formula, space group, theory, 400–700 nm absorption cross section per volume of a sphere in water in the small-particle limit [μm²/μm³], 700–1350 nm absorption cross section per volume of a sphere in water in the small-particle limit [μm²/μm³]
MoMnPt6, P4/mmm, DFT-r2SCAN, 8.7, 2.5
La2MgAl2, Cmmm, DFT-r2SCAN, 19, 4.7